Calculated properties

Q: What does r2SCAN meta-GGA give for Hf2AuC (Cmcm)?
A: The cell volume is 256.6 Å³ and the number of formula units Z is 4.